formula, space group, case, method, remark, result
ScSbTe3, Pnma, holes, r²SCAN with spin–orbit coupling, "The undoped crystal's own electrons and holes change the coefficient by 10 μV/K or more up to 10¹⁸ per cm³ at 600 K and up to 10¹⁹ at 900 K, and the second set's often at heavier doping and lower temperature too. Those values hang on the gap, and on giving electrons and holes the same relaxation time. r2SCAN usually makes a gap too narrow. HSE06 gives these bands a gap of 0.95 eV", 900 K Seebeck coefficient when doped to 1e+18 carriers per cubic centimeter 73 μV/K; 900 K Seebeck coefficient when doped to 1e+19 carriers per cubic centimeter 398 μV/K; 900 K Seebeck coefficient when doped to 1e+20 carriers per cubic centimeter 267 μV/K; 900 K Seebeck coefficient when doped to 1e+21 carriers per cubic centimeter 94 μV/K
LuNbO4, "C2/m, No. 12", negative charge carriers (e⁻), HSE06 with spin–orbit coupling, -, 900 K Seebeck coefficient when doped to 1e+18 carriers per cubic centimeter -675 μV/K; 900 K Seebeck coefficient when doped to 1e+19 carriers per cubic centimeter -477 μV/K; 900 K Seebeck coefficient when doped to 1e+20 carriers per cubic centimeter -281 μV/K; 900 K Seebeck coefficient when doped to 1e+21 carriers per cubic centimeter -104 μV/K
Sr4Bi2O, "P21/m, No. 11", hole carriers, HSE06 with spin–orbit coupling, -, 900 K Seebeck coefficient when doped to 1e+18 carriers per cubic centimeter -86 μV/K; 900 K Seebeck coefficient when doped to 1e+19 carriers per cubic centimeter 67 μV/K; 900 K Seebeck coefficient when doped to 1e+20 carriers per cubic centimeter 190 μV/K; 900 K Seebeck coefficient when doped to 1e+21 carriers per cubic centimeter 66 μV/K
KAuCl4, "P21/c, No. 14", negative charge carriers (e⁻), HSE06 with spin–orbit coupling, -, 900 K Seebeck coefficient when doped to 1e+18 carriers per cubic centimeter -692 μV/K; 900 K Seebeck coefficient when doped to 1e+19 carriers per cubic centimeter -493 μV/K; 900 K Seebeck coefficient when doped to 1e+20 carriers per cubic centimeter -297 μV/K; 900 K Seebeck coefficient when doped to 1e+21 carriers per cubic centimeter -106 μV/K
SrMg5Bi4, "P-3m1, No. 164", hole carriers, HSE06 with spin–orbit coupling, -, 900 K Seebeck coefficient when doped to 1e+18 carriers per cubic centimeter -79 μV/K; 900 K Seebeck coefficient when doped to 1e+19 carriers per cubic centimeter -67 μV/K; 900 K Seebeck coefficient when doped to 1e+20 carriers per cubic centimeter 49 μV/K
marcasite FeS2, Pnnm, electrons, HSE06 with spin–orbit coupling, -, 900 K Seebeck coefficient when doped to 1e+18 carriers per cubic centimeter -709 μV/K; 900 K Seebeck coefficient when doped to 1e+19 carriers per cubic centimeter -511 μV/K; 900 K Seebeck coefficient when doped to 1e+20 carriers per cubic centimeter -318 μV/K; 900 K Seebeck coefficient when doped to 1e+21 carriers per cubic centimeter -165 μV/K
KAlTe2, I4/mcm, electrons, r²SCAN with spin–orbit coupling, -, 900 K Seebeck coefficient when doped to 1e+18 carriers per cubic centimeter -536 μV/K; 900 K Seebeck coefficient when doped to 1e+19 carriers per cubic centimeter -342 μV/K; 900 K Seebeck coefficient when doped to 1e+20 carriers per cubic centimeter -180 μV/K; 900 K Seebeck coefficient when doped to 1e+21 carriers per cubic centimeter -89 μV/K
NaCl-type TbP, -, negative charge carriers (e⁻), hybrid DFT (HSE06), -, 900 K Seebeck coefficient when doped to 1e+18 carriers per cubic centimeter -13 μV/K; 900 K Seebeck coefficient when doped to 1e+19 carriers per cubic centimeter -13 μV/K; 900 K Seebeck coefficient when doped to 1e+20 carriers per cubic centimeter -18 μV/K; 900 K Seebeck coefficient when doped to 1e+21 carriers per cubic centimeter -42 μV/K
BaHCl, P4/nmm, electrons, HSE06 with spin–orbit coupling, -, 900 K Seebeck coefficient when doped to 1e+18 carriers per cubic centimeter -561 μV/K; 900 K Seebeck coefficient when doped to 1e+19 carriers per cubic centimeter -364 μV/K; 900 K Seebeck coefficient when doped to 1e+20 carriers per cubic centimeter -178 μV/K
C8H8BF2LiN2O4, "P21/m, No. 11", hole carriers, r²SCAN with spin–orbit coupling, "The holes are so heavy that they may hop rather than move in bands, which the calculation assumes", 900 K Seebeck coefficient when doped to 1e+18 carriers per cubic centimeter 775 μV/K; 900 K Seebeck coefficient when doped to 1e+19 carriers per cubic centimeter 577 μV/K; 900 K Seebeck coefficient when doped to 1e+20 carriers per cubic centimeter 378 μV/K; 900 K Seebeck coefficient when doped to 1e+21 carriers per cubic centimeter 169 μV/K
LaInTeO6, "P-31c, No. 163", hole carriers, HSE06 with spin–orbit coupling, "The holes are so heavy that they may hop rather than move in bands, which the calculation assumes", 900 K Seebeck coefficient when doped to 1e+18 carriers per cubic centimeter 883 μV/K; 900 K Seebeck coefficient when doped to 1e+19 carriers per cubic centimeter 685 μV/K; 900 K Seebeck coefficient when doped to 1e+20 carriers per cubic centimeter 486 μV/K; 900 K Seebeck coefficient when doped to 1e+21 carriers per cubic centimeter 288 μV/K
monoclinic Cu2GeS3, Cc, electrons, r²SCAN with spin–orbit coupling, "The undoped crystal's own electrons and holes change the coefficient by 10 μV/K or more up to 10¹⁸ per cm³ at 600 K and up to 10¹⁹ at 900 K, and the second set's often at heavier doping and lower temperature too. Those values hang on the gap, and on giving electrons and holes the same relaxation time. r2SCAN usually makes a gap too narrow. HSE06 gives these bands a gap of 1.20 eV", 900 K Seebeck coefficient when doped to 1e+18 carriers per cubic centimeter -126 μV/K; 900 K Seebeck coefficient when doped to 1e+19 carriers per cubic centimeter -238 μV/K; 900 K Seebeck coefficient when doped to 1e+20 carriers per cubic centimeter -201 μV/K; 900 K Seebeck coefficient when doped to 1e+21 carriers per cubic centimeter -99 μV/K
CaScO(BO3), "Pnma, No. 62", hole carriers, HSE06 with spin–orbit coupling, -, 900 K Seebeck coefficient when doped to 1e+18 carriers per cubic centimeter 779 μV/K; 900 K Seebeck coefficient when doped to 1e+19 carriers per cubic centimeter 581 μV/K; 900 K Seebeck coefficient when doped to 1e+20 carriers per cubic centimeter 384 μV/K; 900 K Seebeck coefficient when doped to 1e+21 carriers per cubic centimeter 193 μV/K
AgBiMo2O8, I-4m2, electrons, r²SCAN with spin–orbit coupling, -, 900 K Seebeck coefficient when doped to 1e+18 carriers per cubic centimeter -759 μV/K; 900 K Seebeck coefficient when doped to 1e+19 carriers per cubic centimeter -561 μV/K; 900 K Seebeck coefficient when doped to 1e+20 carriers per cubic centimeter -363 μV/K; 900 K Seebeck coefficient when doped to 1e+21 carriers per cubic centimeter -167 μV/K
ZnAl2B28, "P1, No. 1", hole carriers, HSE06 with spin–orbit coupling, -, 900 K Seebeck coefficient when doped to 1e+18 carriers per cubic centimeter 683 μV/K; 900 K Seebeck coefficient when doped to 1e+19 carriers per cubic centimeter 508 μV/K; 900 K Seebeck coefficient when doped to 1e+20 carriers per cubic centimeter 311 μV/K; 900 K Seebeck coefficient when doped to 1e+21 carriers per cubic centimeter 123 μV/K
YPSe2S2, "P-1, No. 2", hole carriers, HSE06 with spin–orbit coupling, -, 900 K Seebeck coefficient when doped to 1e+18 carriers per cubic centimeter 748 μV/K; 900 K Seebeck coefficient when doped to 1e+19 carriers per cubic centimeter 550 μV/K; 900 K Seebeck coefficient when doped to 1e+20 carriers per cubic centimeter 352 μV/K; 900 K Seebeck coefficient when doped to 1e+21 carriers per cubic centimeter 157 μV/K